{"formula": "tetragonal CeGa2Al2", "sg": "I4/mmm", "xc": "r²SCAN", "reflectivity at 450 nm [%]": 59, "reflectivity at 550 nm [%]": 55, "reflectivity at 633 nm [%]": 56, "reflectivity at 650 nm [%]": 56}
{"formula": "hexagonal Ni12Cu2Si7", "sg": "P-6", "xc": "r²SCAN", "reflectivity at 450 nm [%]": 45, "reflectivity at 550 nm [%]": 52, "reflectivity at 633 nm [%]": 55, "reflectivity at 650 nm [%]": 56}